[r2SCAN+U] Pu2BrF4 (space group R-3m): number of 2p electrons per fluorine atom in filled states = 5.5, E_F-referenced center of mass of the occupied F 2p partial DOS = -7.71 eV
[r2SCAN meta-GGA] BaCaCu2Ga2 intermetallic (space group P-3m1): elastic constant C11 = 74.6 GPa, elastic constant C12 = 45.4 GPa, elastic constant C13 = 43.6 GPa, elastic constant C33 = 47.1 GPa, elastic constant C44 = 14.6 GPa, elastic constant C14 = 1.2 GPa
[r2SCAN meta-GGA] RbClF4 (space group I4/mcm): energy spacing of the two uppermost valence bands = 0.00 eV
[r2SCAN and HSE06] CuSbF7 (space group Imma): wavenumber of the highest-lying longitudinal polar phonon = 727 1/cm
[r2SCAN meta-GGA] CaSO3 (calcium sulfite) (space group P2_1/c): n-type DOS effective mass = 5.0 m_0, conduction-band effective DOS at 300 K = 2.8e+20 per cm³, energy of the next conduction band above the lowest one = 0.10 eV, hole mass = 4.8 m_0, density-of-states mass m_d* for holes = 12 m_0, effective valence band density of states (300 K) = 1e+21 per cm³
[r2SCAN+rVV10] TmLiFr2At6 (space group Fm-3m): Li–At nearest-neighbor distance = 3.03 angstrom, Tm–At nearest-neighbor distance = 3.05 angstrom, Fr–At nearest-neighbor distance = 4.30 angstrom
[r2SCAN with the coupling to phonons] scandium zirconium nitride (ScZrN2) (space group R-3m): electronic heat capacity coefficient γ_el (r2SCAN functional) = 3.46 mJ/(mol K²)
[r2SCAN meta-GGA] TaNb4C2N3 (space group P-6m2): V/N = 11.1 A^3/atom
[r2SCAN meta-GGA] TaH (tantalum monohydride) (space group Cccm): avg. Bader vol. (Ta) = 15.9 Å³, avg. Bader vol. (H) = 4.5 Å³
[r2SCAN meta-GGA] strontium indium iridium oxide (SrInIrO6) (space group P-31c): calculated band gap E_g = 0.00 eV
[r2SCAN+U] cobalt chromium vanadium oxide (CoCrV4O12) (space group P1): elastic constant C45 = -3.4 GPa, elastic constant C46 = -2.7 GPa, elastic constant C56 = -2.0 GPa
[r2SCAN meta-GGA] LaAg4Zn2 (space group I4/mmm): ratio of absorption cross-section to particle volume for a small sphere suspended in water at wavelengths of 400 to 700 nm = 21 μm²/μm³, ratio of absorption cross-section to particle volume for a small sphere suspended in water at wavelengths of 700 to 1350 nm = 5.0 μm²/μm³
[r2SCAN+rVV10] TiC2N6H12F6 (space group C2/m): average Ti Bader charge = 2.54 e, average C Bader charge = 1.86 e, average N Bader charge = -1.33 e, average H Bader charge = 0.50 e, average F Bader charge = -0.72 e
[r2SCAN meta-GGA] NbCoRhPd intermetallic (space group Pmmm): net spin moment = 0.00 μ_B/atom
[r2SCAN+rVV10] SnBi8Se (space group R3m): light transmittance τ_v of a layer of thickness 10 nm under daylight illumination = 10 %, negative of the ratio of the real to the imaginary part of the permittivity at 633 nm = 0.20, spectral reflectance at 633 nm = 70 %, polarization-dependent reflectance difference (633 nm) = 8 points, ⟨ε_2^inter⟩ (λ = 800–2500 nm) = 52.9, volume-normalized absorption cross-section of a small spherical particle in water, averaged over λ = 700–1350 nm = 2.2 μm² per μm³
[r2SCAN+rVV10] zinc gold gallium telluride (Zn2AuGaTe4) (space group I-42m), at a temperature of 300 K: lattice thermal conductivity along the a axis within a single 100 nm grain = 1.1 W/m-K, lattice thermal conductivity along the b axis within a single 100 nm grain = 1.1 W/m-K, lattice thermal conductivity κ_L of an individual 100 nm crystallite along the c axis = 0.84 W/m-K
[r2SCAN meta-GGA] Ag12Ga6Al intermetallic (space group R-3): Ag 4d PDOS at E_F (states/eV/Ag atom) = 0.052, Ga 4s PDOS at E_F (states/eV/Ga atom) = 0.10, Ga 4p PDOS at E_F (states/eV/Ga atom) = 0.36, Al 3p PDOS at E_F (states/eV/Al atom) = 0.54
[r2SCAN meta-GGA] YRh2In intermetallic (space group P4/mmm): R at λ = 450 nm = 39 %, R at λ = 550 nm = 47 %, R at λ = 633 nm = 54 %, R at λ = 650 nm = 55 %
[r2SCAN meta-GGA] tantalum niobium carbide (TaNb2C3) (space group C2/m): N(E_F) = 0.31 per eV per atom
[DFT (PBEsol)] Cs2RbMnO4 (space group Imm2), spins up-up-down: net spin moment = 0.08 μ_B/atom
[r2SCAN meta-GGA] diamond cubic silicon, complex of antimony at a substitutional site and arsenic at a substitutional site: ΔE relative to the closest pair (lowest found, q = +2, d = 3.85 Å) = -0.22 eV, ΔE relative to the closest pair (lowest found, q = +2, d = 4.52 Å) = -0.27 eV, ΔE relative to the closest pair (lowest found, q = +2, d = 5.45 Å) = -0.31 eV
[r2SCAN meta-GGA] Cu2AgZn2 intermetallic (space group P4/mbm): imaginary dielectric function ε_2 (interband only) at 0.5 eV = 51, imaginary dielectric function ε_2 (interband only) at 0.75 eV = 46, imaginary dielectric function ε_2 (interband only) at 1 eV = 29, imaginary dielectric function ε_2 (interband only) at 1.25 eV = 21, imaginary dielectric function ε_2 (interband only) at 1.5 eV = 20, imaginary dielectric function ε_2 (interband only) at 2 eV = 16
[r2SCAN+rVV10] MgTe2 (space group Pbca), temperature: 300: r2SCAN Boltzmann-transport lattice thermal conductivity κ_l along the best-conducting direction at 300 K = 3.09 W/m-K, average LTC at 300 K excluding isotope scattering, from r2SCAN Boltzmann transport calculations = 3.18 W/m-K, four-phonon contribution to the total scattering rate of heat-carrying phonons at 300 K (BTE, r2SCAN) = 18.4 %, phonon MFP at 50% of cumulative κ_L at 300 K from the Boltzmann transport equation with r2SCAN = 30.0 nm, κ_L along a at 300 K (BTE, r2SCAN) = 3.09 W/m-K, lattice thermal conductivity along the b axis at 300 K (BTE, r2SCAN) = 3.01 W/m-K
[r2SCAN with HSE06 band edges] cadmium zinc sulfide (CdZnS2) (space group Pmc2_1), indium incorporated on the cadmium sublattice (remark: further charges may be stable): number of unpaired spins in charge state +1 = 0.00, number of unpaired spins in charge state 0 = 1